Crystal & Symmetry & System & Theory & Result \\
\hline
CaCu6Sb2 & P4/mmm & - & r2SCAN & unscreened plasma energy of free electrons 5.33 eV; least unscreened plasma energy over polarisations 5.07 eV; lowest plasmon 13.69 eV; plasmonic quality −ε1/ε2 at 633 nm 0.40; sunlight absorbed by an opaque piece 40 %; daylight through a 10 nm film 40 % \\
monoclinic cerium niobate & - & temp. 600 K & r2SCAN+U & frequency below which heat is carried in 100 nm grains (50%) 84 cm-1; frequency below which heat is carried in 100 nm grains (90%) 432 cm-1 \\